Simulation summary

PBE+D3(BJ) run on Hf3Zr2Se6Te4 (P3m1) finished: conventional cell volume = 388.5 Å³, number of atoms in the cell = 15
DFT (r2SCAN) run on MgNiSn (No. 62) finished: volume of the conventional unit cell (12 atoms) = 217.6 Å³, volume per atom = 18.13 Å³
optPBE-vdW run on ZrTi₃Zn₂N₂ (No. 6) finished: cell volume V (8 atoms) = 112.4 Å³
DFT (r2SCAN) run on Sr₃CaN₂Cl₂ (No. 166) finished: unit cell volume (hexagonal axes, 48 atoms) = 1052 Å³